First-principles data

Crystal  Symmetry  Method  Remark  Net moment [μB/formula unit]
Mn2CuAuIn8  P422  revTPSS  -  0.29
CaAg4Al  Cmmm  DFT-r2SCAN  -  0.00
RhCo  Pm-3m  WC  -  2.98
Hf2B3  Cmcm  r2SCAN+rVV10  -  0.00
GeSbSe4  P-1  r2SCAN+rVV10  -  0.00
Ir2WO6  Pbcn  B3LYP  -  0.00
LiCa2Ge3  Fmmm  DFT-PBEsol  -  0.00
potassium stannate (K2SnO3)  Cmc21  r2SCAN+rVV10  -  0.00
Fe6C  P-3m1  DFT-r2SCAN  -  15.5
Ni7O8  P-1  r2SCAN+U  -  0.00
AgZnGaSe3  C2221  DFT-r2SCAN  -  0.00
Rb6Mg5Br2Cl14  I4mm  r2SCAN+rVV10  -  0.00
RhCo3  P-6m2  revPBE  -  5.79
Cu2BeSnTe4  I-4  r2SCANh  -  0.00
LaV3O9  P21/m  DFT-r2SCAN  -  0.00
Ni3P-type Ta3Ge  -  DFT-r2SCAN  -  0.00
Ru2CoPt4Ti  P4/mmm  DFT (LDA)  not the ground state  2.43
Ge7SiO16  P2  DFT-r2SCAN  -  0.00
Ti2Cr3Mn  R-3m  DFT-r2SCAN  -  0.00
PtNi  P-3m1  DFT-PBE  other calculations of this phase find no net moment  1.00
HgZn3  P63/mmc  r2SCAN+rVV10  -  0.00
HfRh2Co  P4/mmm  PBEsol+SOC  -  1.96
NiMn2O6  P-31m  r2SCAN+U  -  2.00
NaYSnF6  P3  DFT-r2SCAN  -  0.00